r2SCAN+U predicts that Tutton salt Tl2Cu(SO4)2·6H2O has a main component Vzz of the EFG tensor at S of -0.82 ×10²¹ V/m², a ηQ(S) of 0.87, an absolute value of eQV_zz/h at the sulfur nucleus of 1.37 MHz and a frequency of the uppermost S NQR line of 0.769 MHz.

r2SCAN+rVV10 predicts that KAmSe2 (R-3m, rhombohedral) has a magnetic moment per atom of 1.50 μ_B/atom.

r²SCAN gives Ba2Rh3PdSn4 (P-4m2, tetragonal) a calculated Eg (with SOC) of 0.00 eV.

r²SCAN gives a neutral v_O center (next to 2 Nb) in K3TiNb2O9 (P-3m1, trigonal) (30-atom cell) a density of states within about 0.4 eV of the Fermi energy of 0.000 states/eV per atom.

r²SCAN predicts that Zr3Fe8Ga (P3m1, trigonal) has a local magnetic moment on Ga of -0.10 μ_B.

r²SCAN predicts that Sr2AgSn6 (Amm2, orthorhombic) has a mean atoms-in-molecules (AIM) charge on Sr of 1.38 e, a mean atoms-in-molecules (AIM) charge on Ag of -0.62 e and a mean atoms-in-molecules (AIM) charge on Sn of -0.36 e.

In experiments on LiCoO2 (R-3m), the bulk modulus is 149 GPa. r2SCAN+D4 gives layered LiCoO2 (R-3m) a bulk modulus K of 167 GPa.

HSE gives VOBr (Pmmn, orthorhombic) a max abs(m) in V atomic spheres of 1.53 μ_B.

r²SCAN gives CaZnGa2Al (I-4m2) a volume of 19.1 Å³/atom.

r2SCAN+rVV10 predicts that ZnAl2S4(110) [Fd-3m] on a Cu2O(110) [Pn-3m] substrate has an interface separation energy of 1.08 J/m² and a shortest distance across the interface of 1.78 angstrom.

r²SCAN gives Pt2In2Ga (Immm, orthorhombic) a main component Vzz of the EFG tensor at In of -4.49 ×10²¹ V/m², a ηQ(In) of 0.81, an absolute value of eQV_zz/h at the indium nucleus of 83.9 MHz, a frequency of the uppermost In NQR line of 13.2 MHz, a main component Vzz of the EFG tensor at Ga of 17.7 ×10²¹ V/m² and a ηQ(Ga) of 0.62.

r2SCAN+rVV10 predicts that a neutral v_N center in C4H8N2O3 (P21/c, monoclinic) (site 4e at 0.12 0.59 0.34, N-rich) has a defect formation energy without geometry optimisation of 7.47 eV and a Δμ_tot of 1 μ_B.

r²SCAN predicts that Hf2ON2 (P1, triclinic) has a hole effective mass mh* at 5° to the [110] axis of 1.0 m₀, a hole effective mass at 10° from the c* axis of 3.1 m₀ and a hole effective mass mh* at 11° to the [1−10] axis of 4.6 m₀.

r2SCAN+SOC gives Ge3SeS2 (P21/m, monoclinic) (remark: The undoped crystal's own electrons and holes change the coefficient by 10 μV/K or more up to 10¹⁸ per cm³ at 600 K and up to 10¹⁹ at 900 K, and the second set's often at heavier doping and lower temperature too. Those values, of which some even have their sign reversed, hang on the gap, and on giving electrons and holes the same relaxation time. r2SCAN usually makes a gap too narrow. HSE06 gives these bands a gap of 0.88 eV) a Seebeck coefficient S (undoped, DOS scattering, 300 K) of -917 μV K⁻¹, a Seebeck coefficient S (undoped, DOS scattering, 600 K) of -439 μV K⁻¹ and a Seebeck coefficient S (undoped, DOS scattering, 900 K) of -254 μV K⁻¹.

r²SCAN gives the (0001) facet of CaIr2P2 (P3221, trigonal) (half a layer of CaIr termination above P) a Δz of surface Ca (positive away from the slab center) of -0.13 angstrom and a Δz of surface Ir (positive away from the slab center) of -0.27 angstrom.

r2SCAN+rVV10 predicts that C10H8Br2Fe (P21, monoclinic) has a hole effective mass mh* at 5° to the [10−1] axis of 34 m₀ and a mh* (∥ b) of 47 m₀.

r²SCAN predicts that hexagonal close-packed La has a C11 of 33.8 GPa, a C12 of 16.6 GPa, a C13 of 17.4 GPa, a C33 of 46.2 GPa and a C44 of 4.2 GPa.

r²SCAN predicts that D023 ZrAl3 has a relative increase in electrical resistivity with temperature at 300 K of 0.40 % per K, a 77 K resistivity of 0.92 μΩ-cm, a resistivity of a 8 nm nanowire along the most favorable of the three axes at 300 K of 28 μΩ-cm, a current-weighted electron mean free path at 300 K of 20 nm, a τ_Drude (300 K) of 24 fs and an electronic part of the thermal conductivity at 300 K derived from the electrical resistivity via the W–F law of 72 W/(m K).

r²SCAN predicts that ScTaC (Pmmn, orthorhombic) has a formation energy from the elements of -0.62 eV/atom.

r2SCAN+rVV10 predicts that C17H16O4S (Cc) has an E_above_hull of 206 meV/atom, an atomization energy per atom of 5.01 eV/atom and a mass per unit volume of 1.43 g/cm3.

r²SCAN predicts that Rh6Sn4B (P63/mmc) has a total DOS at the Fermi energy calculated with SOC of 0.22 per eV per atom.

r2SCAN+U gives NiCr2TiO6 (R3) (at 600 K) a median free path ℓ of the phonons that carry heat of 32 nm, a v_median of heat-carrying phonons of 4.3 km s⁻¹ and a median lifetime of the phonons responsible for heat conduction of 6.2 ps.

HSEsol predicts that Cs2HgTe2 (I4/mmm, tetragonal) has a calculated band gap of 2.35 eV.

r2SCAN+rVV10 gives MgSb2Te4 (C2/m, monoclinic) an electron density-of-states effective mass of 0.19 m₀, an effective density of states in the conduction band at 300 K of 2e+18 cm^-3, an E_CB2 − E_CB1 of 0.36 eV, a hole effective mass mp* of 0.40 m₀, a density of states effective mass of holes of 1.3 m₀ and a VB effective density of states at 300 K of 3.8e+19 cm^-3.